Simulation summary

Task: estimate the DFT-LDA result for Zr5TaSi4 (P4/m, tetragonal) (+2.4% biaxial strain in the (001) plane).
Answer: electronic density of states near the Fermi level (within about 0.2 eV) 0.653 states/eV per atom

Q: What does DFT (PBEsol) give for PdGe (F-43m, cubic)?
A: The electronic density of states near the Fermi level (within about 0.2 eV) is 0.462 states/eV per atom, the mean Fermi speed is 9.254 10⁵ m/s and the ΔE (vs. Pnma phase) is 552.8 meV atom⁻¹.